Calculated properties

Na<sub>4</sub>SiO<sub>4</sub> (P-1, triclinic) by PBE => volume of the unit cell 237.8 Å³, number of formula units Z 2
Y<sub>6</sub>SbS<sub>4</sub> (C2/m, monoclinic) by r²SCAN => volume of the unit cell 532.4 Å³, number of atoms in the cell 22, volume per atom 24.20 Å³
PbSiCSn (P3m1, trigonal) by rVV10 => volume of the unit cell 259.7 Å³, number of atoms in the cell 12
Ni4In (P-6m2) by PET-OMat-S (machine-learned potential) => volume of the unit cell (Z = 2) 131.2 Å³, volume per atom 13.12 Å³
CoSrS<sub>2</sub> (P4/nmm, tetragonal) by PET-OMat-S (machine-learned potential) => volume of the unit cell 159.1 Å³, number of atoms in the cell 8, volume per atom 19.89 Å³
AlBeMn<sub>2</sub> (Fm-3m, cubic) by r²SCAN => volume of the unit cell (16 atoms) 183.0 Å³
GaAl<sub>2</sub>In<sub>2</sub>As<sub>4</sub>Sb (Imm2, orthorhombic) by PBEsol => volume of the unit cell 521.5 Å³, number of atoms in the cell 20, volume per atom 26.08 Å³
SrLiH<sub>3</sub> (P-3m1, trigonal) by r²SCAN => volume of the unit cell (40 atoms) 438.0 Å³, volume per atom 10.95 Å³